First-principles data

According to LDA, Ca2PbTe3 (Immm) has a unit-cell volume of 372.6 Å³ and a number of formula units Z of 2.